Computed values

| crystal | symmetry | case | functional | remark | result |
|---|---|---|---|---|---|
| FeMnNpU | F4̄3m | - | r2SCAN | - | plasma energy ħω_p 2.40 eV; root-mean-square Fermi velocity 1.85 ×10⁵ m/s; resistivity–mean free path product (ρλ) 17.7 ×10⁻¹⁶ Ω m²; current spin polarization 94 % |
| Pb₂Ge₃HgTe₆ | C2/m | with the lattice vectors of Pb₂Sn₃HgTe₆ | PBEsol | - | density of states within about 0.4 eV of the Fermi energy 0.364 states/eV per atom |
| Ir₃TmB₂ | P6/mmm | - | r2SCAN | - | G 136 GPa; E 350 GPa; Poisson ratio 0.28; crystal density 16.1 g/cc; incompressibility K 269 GPa; universal anisotropic index 0.38 |
| GaIrGe (111) surface | F4̄3m | - | learned potential, on a structure that it relaxed and DFT didn't | - | adsorption energy of CO predicted by a machine-learned interatomic potential on its own optimized structure, with no DFT optimization -1.27 eV |
| WZrBaO₆ | P3̄1c | p-type conduction | HSE06 + SOC | - | Seebeck coefficient S at T = 900 K and doping concentration 1e+18 cm⁻³ 737 uV/K; Seebeck coefficient S at T = 900 K and doping concentration 1e+19 cm⁻³ 539 uV/K; Seebeck coefficient S at T = 900 K and doping concentration 1e+20 cm⁻³ 344 uV/K; Seebeck coefficient S at T = 900 K and doping concentration 1e+21 cm⁻³ 170 uV/K |
| CdSrH₄F₈ | F222 | - | LDA | doubtful: it includes the strain energy of another functional's geometry | heat of formation -2.49 eV atom⁻¹ |
| VNbZrN₃ | Cm | - | HSE12s | - | density of states within about 0.2 eV of the Fermi energy 0.478 states/eV per atom |
| KBiHg2F8 | Pmmm | - | r2SCAN | - | zz component of the K electric-field-gradient tensor in its principal axis system 1.59 ×10²¹ V/m²; quadrupole asymmetry parameter for potassium 0.43; modulus of the potassium nuclear quadrupole coupling e²Qq/h 2.31 MHz; highest ν_NQR(K) 1.19 MHz; zz component of the Bi electric-field-gradient tensor in its principal axis system 15.7 ×10²¹ V/m² |
| AgCa₂O₆I | R3 | - | PBEsol | - | lowest zone-center optical phonon frequency (negative if imaginary) 57.46 cm⁻¹; relative permittivity εr (electronic contribution, averaged over directions) 3.922; orientationally averaged refractive index in the long-wavelength limit 1.980 |
| Au(111) on BaSO4(100) (baryte structure) | - | - | r2SCAN+rVV10 | this method failed a lab check: a work of adhesion's change between two substrates | W_sep 0.37 J/m2; work of adhesion Wad (at most 2γ_metal) 0.37 J/m2; contact angle 134 ° |
| InScTeO₆ | P312 | - | r2SCAN shifted to the HSE06 gap | - | threshold energy for direct absorption of 1 per micrometer 4.63 eV; calculated absorption onset energy minus bandgap 0.09 eV; threshold energy for direct absorption of 10 per micrometer 5.26 eV; α_direct at λ = 589 nm 0.00 per μm; ideal solar cell efficiency for a 0.5 μm thick absorber with direct absorption only 0.0 % |
| Sn₂CdMgAs₄ | I4̄ | - | r2SCAN | - | rms displacement of Sn along one axis at 0 K 3.9 pm; rms displacement of Sn along one axis at 300 K 10.4 pm |
| GaPd₇As₂Te₂ | I4/mmm | - | r2SCAN | - | plasma energy ħω_p 4.76 eV; root-mean-square Fermi velocity 7.42 ×10⁵ m/s; resistivity–mean free path product (ρλ) 18.1 ×10⁻¹⁶ Ω m²; minimum plasma energy ħω_p 1.82 eV; largest principal plasma frequency 5.69 eV; ρλ along the most favorable axis 13.4 ×10⁻¹⁶ Ω m² |
| Sc4TeS2 | Cmcm | - | r2SCAN | metallic, and in good metals electrons carry most of the heat | B/G 2.53; speed of longitudinal sound waves 5.59 km/s; vt 2.84 km/s; mean sound velocity vm 3.19 km/s; characteristic Debye temperature Θ 347 K; amorphous limit of the lattice thermal conductivity 0.84 W m-1 K-1 |
| TlPt2Se3 | P-3m1 | - | r2SCAN + SOC | The undoped crystal's own electrons and holes change the coefficient by 10 μV/K or more up to 10¹⁸ per cm³ at 600 K and up to 10¹⁹ at 900 K, and the second set's often at heavier doping and lower temperature too. Those values hang on the gap, and on giving electrons and holes the same relaxation time. r2SCAN usually makes a gap too narrow. HSE06 gives these bands a gap of 0.92 eV | intrinsic σ/τ along the a axis at 600 K 0.017 ×10¹⁸ per Ω m s; intrinsic σ/τ along the a axis at 900 K 0.29 ×10¹⁸ per Ω m s; intrinsic electrical conductivity in the c direction divided by the relaxation time at 600 K 0.030 ×10¹⁸ per Ω m s; intrinsic electrical conductivity in the c direction divided by the relaxation time at 900 K 0.48 ×10¹⁸ per Ω m s |
| ScAg2GaS4 | I-4 | Pb substituting for Ga, 1 in 5 | r2SCAN | - | cell length a 5.752 Å; unit-cell edge length c 11.31 Å; average nearest-neighbor distance at the 4-coordinate dopant site 2.682 Å; relative change in mean atomic volume 2.333 % |
| Al₄GaCu₃Y₂ | P4̄m2 | - | r2SCAN | - | Re(ε) at 633 nm 2.2; imaginary dielectric function ε2(633 nm) 14 |
| NdIrIn2 | Cmcm | - | r2SCAN | - | PDOS(EF) of neodymium 5d orbitals per eV per atom of Nd 0.85; PDOS(EF) of iridium 5d orbitals per eV per atom of Ir 0.41; PDOS(EF) of indium 5s orbitals per eV per atom of In 0.052; PDOS(EF) of indium 5p orbitals per eV per atom of In 0.43 |
| Ti₃La₄O₁₂ | R3̄ | selenium at an interstitial site (Seᵢ) | r2SCAN, against HSE06's band edges | - | donor level below the CBM 1.81 eV; acceptor level above the VBM 3.49 eV; depth of the defect's deepest level from the nearer band edge 2.16 eV |
| InNi₂Np₂ | P4/mbm | - | r2SCAN | - | volume per atom 19.9 Å^3/atom |
| SnPbSr₂O₆ | P2₁/c | - | PBEsol | - | volume per atom 14.0 Å^3/atom |
| PaCoBaO₅ | C2/c | - | r2SCAN+U | - | modulus of the cobalt nuclear quadrupole coupling e²Qq/h 159 MHz; highest ν_NQR(Co) 32.8 MHz |
| SnSc₂MnO₆ | R3 | T = 600 K | r2SCAN+U | - | phonon thermal conductivity along the a axis 4.4 W m-1 K-1; κL,b 4.4 W m-1 K-1; lattice thermal conductivity κl in the c direction 4.5 W m-1 K-1 |
| AlSr₃O₄F | I4/mcm | - | HSE06 | - | calculated band gap 5.92 eV |